Q: What does r²SCAN give for Na2AuAs (Cmcm)?
A: The average energy of the polar longitudinal-optic modes is 19 meV.

Q: What does r2SCAN+rVV10 and r2SCAN give for defect chalcopyrite mercury gallium selenide?
A: The average energy of the polar longitudinal-optic modes is 20 meV.

Q: What does r²SCAN give for Y₂Pd₂O₅ (P4₂/m)?
A: The average energy of the polar longitudinal-optic modes is 45 meV.

Task: estimate the r2SCAN+rVV10 and r2SCAN result for Ba3Sc2S6 (I4/mmm).
Answer: average energy of the polar longitudinal-optic modes 32 meV

Q: What does r²SCAN give for SiBPN₄ (R3)?
A: The average energy of the polar longitudinal-optic modes is 118 meV.

Task: estimate the r2SCAN+rVV10 and r2SCAN result for Cu₂CrS₄ (P4̄2m).
Answer: average energy of the polar longitudinal-optic modes 39 meV

Q: What does r2SCAN+rVV10 and r2SCAN give for BaSrMgSb2 (Cmc21)?
A: The average energy of the polar longitudinal-optic modes is 18 meV.

Task: estimate the r2SCAN+rVV10 and r2SCAN result for BaAg2SnSe2S2 (C2).
Answer: average energy of the polar longitudinal-optic modes 19 meV